At the r²SCAN+rVV10 level, Li4TeO5 (space group I4/m) (partner: Ag(001), face: (0 0 1)) shows a DFT (r2SCAN+rVV10) work of adhesion to the silver (001) surface of 1.02 J/m².